Computed values

Calculations on holes in SrNbVO6 in P3 with HSE06 + SOC yield a thermopower at 600 K for a doping level of 1e+18 cm⁻³ of 863 uV/K, a thermopower at 600 K for a doping level of 1e+19 cm⁻³ of 665 uV/K, a thermopower at 600 K for a doping level of 1e+20 cm⁻³ of 467 uV/K and a thermopower at 600 K for a doping level of 1e+21 cm⁻³ of 270 uV/K.
With HSE06 + SOC, we obtain for CB electrons in half-Heusler TaRhSn a thermopower at 600 K for a doping level of 1e+18 cm⁻³ of -566 uV/K, a thermopower at 600 K for a doping level of 1e+19 cm⁻³ of -369 uV/K, a thermopower at 600 K for a doping level of 1e+20 cm⁻³ of -186 uV/K and a thermopower at 600 K for a doping level of 1e+21 cm⁻³ of -79 uV/K.
Calculations on p-type transport in Ba2SiSe4 in P21/m with HSE06 + SOC yield a thermopower at 600 K for a doping level of 1e+18 cm⁻³ of 629 uV/K, a thermopower at 600 K for a doping level of 1e+19 cm⁻³ of 431 uV/K, a thermopower at 600 K for a doping level of 1e+20 cm⁻³ of 240 uV/K and a thermopower at 600 K for a doping level of 1e+21 cm⁻³ of 80 uV/K.
Calculations on p-type transport in clinosafflorite (cobalt diarsenide) with HSE06 + SOC yield a thermopower at 600 K for a doping level of 1e+18 cm⁻³ of 91 uV/K, a thermopower at 600 K for a doping level of 1e+19 cm⁻³ of 271 uV/K, a thermopower at 600 K for a doping level of 1e+20 cm⁻³ of 192 uV/K and a thermopower at 600 K for a doping level of 1e+21 cm⁻³ of 85 uV/K.
With HSE06 + SOC, we obtain for CB electrons in ThAgPO in P4/nmm a thermopower at 600 K for a doping level of 1e+18 cm⁻³ of -268 uV/K, a thermopower at 600 K for a doping level of 1e+19 cm⁻³ of -202 uV/K and a thermopower at 600 K for a doping level of 1e+20 cm⁻³ of -72 uV/K.
Calculations on CB electrons in PbCdO3 in Pnma with HSE06 + SOC yield a thermopower at 600 K for a doping level of 1e+18 cm⁻³ of -342 uV/K, a thermopower at 600 K for a doping level of 1e+19 cm⁻³ of -161 uV/K and a thermopower at 600 K for a doping level of 1e+20 cm⁻³ of -50 uV/K.
With HSE06 + SOC, we obtain for p-type transport in Al2Ge2O7 in P21/c a thermopower at 600 K for a doping level of 1e+18 cm⁻³ of 821 uV/K, a thermopower at 600 K for a doping level of 1e+19 cm⁻³ of 623 uV/K, a thermopower at 600 K for a doping level of 1e+20 cm⁻³ of 425 uV/K and a thermopower at 600 K for a doping level of 1e+21 cm⁻³ of 229 uV/K.
With HSE06 + SOC, we obtain for electrons in Al2GeO5 in Cmcm a thermopower at 600 K for a doping level of 1e+18 cm⁻³ of -480 uV/K, a thermopower at 600 K for a doping level of 1e+19 cm⁻³ of -285 uV/K and a thermopower at 600 K for a doping level of 1e+20 cm⁻³ of -115 uV/K.
With HSE06 + SOC, we obtain for electrons in Bi4SnTe7 in P-3m1 a thermopower at 600 K for a doping level of 1e+20 cm⁻³ of -91 uV/K.
With HSE06 + SOC, we obtain for CB electrons in CdZn2Se3 in Cc a thermopower at 600 K for a doping level of 1e+18 cm⁻³ of -322 uV/K, a thermopower at 600 K for a doping level of 1e+19 cm⁻³ of -145 uV/K and a thermopower at 600 K for a doping level of 1e+20 cm⁻³ of -43 uV/K.
Calculations on p-type transport in Mg2ZnWN4 in I-42m with r²SCAN + SOC yield a thermopower at 600 K for a doping level of 1e+18 cm⁻³ of 772 uV/K, a thermopower at 600 K for a doping level of 1e+19 cm⁻³ of 573 uV/K, a thermopower at 600 K for a doping level of 1e+20 cm⁻³ of 376 uV/K and a thermopower at 600 K for a doping level of 1e+21 cm⁻³ of 188 uV/K.
Calculations on p-type transport in copper indium ditelluride in I-42d with HSE06 + SOC yield a thermopower at 600 K for a doping level of 1e+18 cm⁻³ of 530 uV/K, a thermopower at 600 K for a doping level of 1e+19 cm⁻³ of 334 uV/K, a thermopower at 600 K for a doping level of 1e+20 cm⁻³ of 156 uV/K and a thermopower at 600 K for a doping level of 1e+21 cm⁻³ of 55 uV/K.
With HSE06 + SOC, we obtain for electrons in CsGaS2-mC16 in C2/c a thermopower at 600 K for a doping level of 1e+18 cm⁻³ of -652 uV/K, a thermopower at 600 K for a doping level of 1e+19 cm⁻³ of -456 uV/K and a thermopower at 600 K for a doping level of 1e+21 cm⁻³ of -105 uV/K.
With r²SCAN + SOC, we obtain for p-type transport in Ba2InO3Cl in P4/nmm a thermopower at 600 K for a doping level of 1e+18 cm⁻³ of 614 uV/K, a thermopower at 600 K for a doping level of 1e+19 cm⁻³ of 416 uV/K, a thermopower at 600 K for a doping level of 1e+20 cm⁻³ of 219 uV/K and a thermopower at 600 K for a doping level of 1e+21 cm⁻³ of 69 uV/K.
With r²SCAN + SOC, we obtain for CB electrons in monoclinic yttrium orthoniobate a thermopower at 600 K for a doping level of 1e+18 cm⁻³ of -764 uV/K, a thermopower at 600 K for a doping level of 1e+19 cm⁻³ of -566 uV/K, a thermopower at 600 K for a doping level of 1e+20 cm⁻³ of -369 uV/K and a thermopower at 600 K for a doping level of 1e+21 cm⁻³ of -182 uV/K.
Calculations on CB electrons in SnAs4Te7 in P-3m1 with HSE06 + SOC yield a thermopower at 600 K for a doping level of 1e+19 cm⁻³ of -82 uV/K and a thermopower at 600 K for a doping level of 1e+20 cm⁻³ of -122 uV/K.